First-principles data

| Formula | Symmetry | System | Theory | Result |
|---|---|---|---|---|
| yttrium aluminum nitride (YAl3N4) | Cm | Y vacancy | HSE06 | ZPL energy for hole capture by the -1 charge state 2.24 eV; lattice relaxation energy for hole capture by the -1 charge state 1.13 eV; mean phonon energy ħω for hole capture at q = -1 82 meV; lower limit of the Huang-Rhys parameter for hole capture at q = -1 13.8; classical hole capture barrier (q = -1) 0.27 eV; emission maximum assuming radiative hole capture by a center of charge -1 1.11 eV |
| manganese nickel arsenide (Mn2Ni3As) | R-3m | - | r2SCAN | hyperbolic window width 0.00 eV; average interband dielectric loss factor ε″ over the 800–2500 nm band 30 |